{"compound": "Ta2Pt9Al", "space_group": "P4/mmm, #123", "method": "r2SCAN meta-GGA", "volume [Å³/atom]": 15.4}
{"compound": "anti-post-perovskite V3PN", "method": "r2SCAN meta-GGA", "volume [Å³/atom]": 11.0}
{"compound": "Zn4RhNi", "space_group": "I4/mmm, #139", "method": "DFT (PBEsol)", "volume [Å³/atom]": 15.5}
{"compound": "Na3GaI4", "space_group": "I4/mmm, #139", "method": "DFT-LDA", "volume [Å³/atom]": 31.0}